First-principles data

1. β-BeO, uniaxial strain ∥ [001]: +1%, transverse dimensions constant: HSE06+BSE lowest direct exciton binding energy 0.733 eV, n(589 nm) with excitonic effects 1.756 [measured: unstrained BeO (hexagonal, P63mc): refractive index 1.72 (at 589 nm); unstrained BeO (wurtzite, P63mc): exciton binding energy 175 meV, or 0.175 eV]
2. orthorhombic GeS2 in Pna21: HSE06+BSE lowest direct exciton binding energy 0.465 eV, lowest bright exciton energy 3.071 eV, n(589 nm) with excitonic effects 2.635 [measured: GeS2 (amorphous): refractive index 2.2 (at 589 nm)]
3. monoclinic Si2SO3 in C2, C2 configuration, 54% heteroatomic pairs: G0W0+BSE lowest direct exciton binding energy 1.279 eV, lowest bright exciton energy 6.849 eV, n(589 nm) with excitonic effects 1.675
4. orthorhombic Br3F in Cmc21: HSE06+BSE lowest direct exciton binding energy 1.755 eV, lowest bright exciton energy 1.873 eV
5. monoclinic Na4AlGaF10 in C2/m, [100], [010] shear strain component = +5.4%: HSE06+BSE lowest direct exciton binding energy 2.260 eV, lowest bright exciton energy 6.422 eV, absorption edge at α = 10 μm⁻¹ 6.312 eV, R at 589 nm 2.987 %, refractive index at 589 nm 1.418
6. orthorhombic N in Immm, at 1.5 GPa: HSE06+BSE lowest direct exciton binding energy 5.299 eV, lowest bright exciton energy 7.401 eV, n(589 nm) with excitonic effects 1.502 [measured: N2 (solid) at ambient pressure: refractive index 1.22 (at 488 nm, 60 K)]
7. monoclinic MgLa2SiO6 in C2/m, cell parameters taken from MgLa2TiO6: HSE06+BSE (remark: doubtful) lowest direct exciton binding energy 0.494 eV, n(589 nm) with excitonic effects 2.135
8. orthorhombic ordered Mg0.8Zn0.2O in Immm: HSE06+BSE lowest direct exciton binding energy 0.503 eV, n(589 nm) with excitonic effects 1.871
9. cubic Cs2LiTlCl6 in Fm-3m: HSE06+BSE lowest direct exciton binding energy 0.970 eV
10. tetragonal LiScO2 in I41/amd: G0W0+BSE lowest direct exciton binding energy 0.556 eV, n(589 nm) with excitonic effects 1.949
11. trigonal PbTiAs2O8 in P-3, cell parameters taken from BaTiAs2O8: HSE06+BSE lowest direct exciton binding energy 0.822 eV, lowest bright exciton energy 3.704 eV, absorption edge at α = 10 μm⁻¹ 3.741 eV, R at 589 nm 14.27 %, refractive index at 589 nm 2.214
12. orthorhombic AlSbO4 in Cmcm: HSE06+BSE lowest direct exciton binding energy 0.559 eV, n(589 nm) with excitonic effects 2.042
13. Ba2CaF6 in Immm: HSE06+BSE lowest direct exciton binding energy 1.250 eV, lowest bright exciton energy 7.477 eV, n(589 nm) with excitonic effects 1.589
14. Xe in Fm-3m: HSE06+BSE (remark: doubtful: the result may owe much to the strain of another method's geometry) lowest direct exciton binding energy 1.528 eV, lowest bright exciton energy 5.854 eV, n(589 nm) with excitonic effects 1.596 [measured: Xe (solid, Fm-3m): exciton binding energy 1 eV (single crystal, n=1 Frenkel exciton), refractive index 1.443 (at 546.1 nm, solid at the triple point)]
15. CsAcF4 in P4/mmm, +2% uniaxial strain along [001]: HSE06+BSE lowest direct exciton binding energy 1.150 eV, n(589 nm) with excitonic effects 1.600
16. triclinic CH8N4O4Se in P-1: HSE06+BSE lowest direct exciton binding energy 2.442 eV, lowest bright exciton energy 5.112 eV, n(589 nm) with excitonic effects 1.696
17. monoclinic LiCu2TaSe3S in Cm: G0W0+BSE lowest direct exciton binding energy 0.613 eV
18. monoclinic CaTe2O5 in C2/c: HSE06+BSE lowest direct exciton binding energy 0.705 eV, lowest bright exciton energy 3.718 eV, n(589 nm) with excitonic effects 2.295
19. monoclinic Sr2BiSbO4BrCl in Pm, at 8 GPa: HSE06+BSE lowest direct exciton binding energy 0.622 eV, lowest bright exciton energy 4.117 eV, n(589 nm) with excitonic effects 2.231
20. rhombohedral Ba2MgN6C6O6 in R-3: HSE06+BSE lowest direct exciton binding energy 1.560 eV, lowest bright exciton energy 4.366 eV, n(589 nm) with excitonic effects 1.959
21. Ca2HfTiO6 in I4/m: G0W0+BSE lowest direct exciton binding energy 0.564 eV, lowest bright exciton energy 4.547 eV, n(589 nm) with excitonic effects 2.239
22. rhombohedral CNH6F in R3m, +1.5% (0001) biaxial strain: HSE06+BSE lowest direct exciton binding energy 2.027 eV, lowest bright exciton energy 6.430 eV, n(589 nm) with excitonic effects 1.497
23. Ba3SrNb2O9 in P-3m1, -4.5% biaxial strain in the (10-10) plane, other dimensions held: HSE06+BSE lowest direct exciton binding energy 0.622 eV, lowest bright exciton energy 4.088 eV, n(589 nm) with excitonic effects 2.232
24. ordered Hf0.5Zr0.5O2 in I-4m2: HSE06+BSE lowest direct exciton binding energy 0.589 eV, lowest bright exciton energy 5.344 eV, n(589 nm) with excitonic effects 2.114
25. YScCu2O4 in P-3m1, -2.4% biaxial strain in the (0001) plane: HSE06+BSE lowest direct exciton binding energy 0.459 eV, n(589 nm) with excitonic effects 2.391